DFT results

With DFT (r2SCAN), we obtain for PtZr2Sc (space group Immm) a magnetic moment per atom of 0.00 μB per atom.

Calculations on ZnCuAg2Cl6 (space group P1) with r2SCAN shifted to the HSE06 gap yield a theoretical optical absorption onset relative to E_g of 0.09 eV, a direct optical absorption onset E_onset at 10 μm⁻¹ of 1.73 eV, a direct absorption coefficient at 589 nm of 12 per μm and a theoretical maximum power conversion efficiency of a 0.5 μm thick solar cell from direct absorption of 27.3 %.